According to DFT-HSE06, a-AlLaTaSiOx (Al:La:Ta:Si = 52:29:10:9) (remark: a learned potential made the glass) has a theoretical Eg including tail states of 5.447 eV.
According to DFT-HSE06, a-Si-Mg-Sc-O-N (cation ratio Si:Mg:Sc = 50:28:22, N/(N+O) = 0.17) (remark: a learned potential made the glass) has a theoretical Eg including tail states of 4.330 eV.
At the DFT-HSE06 level, amorphous Si49Y42Ti9 oxynitride with 14% N (remark: a learned potential made the glass) shows a theoretical Eg including tail states of 3.810 eV.
At the DFT-HSE06 level, a-Si-Y-O-N (cation ratio Si:Y = 88:12, N/(N+O) = 0.14) (remark: a learned potential made the glass) shows a theoretical Eg including tail states of 4.454 eV.
At the DFT-HSE06 level, a-Si-Al-Y-O-N (cation ratio Si:Al:Y = 58:24:18, N/(N+O) = 0.06) (remark: a learned potential made the glass) shows a theoretical Eg including tail states of 5.206 eV.
At the DFT-HSE06 level, a-SiTaScOx (Si:Ta:Sc = 67:26:7) (remark: a learned potential made the glass) shows a theoretical Eg including tail states of 5.073 eV.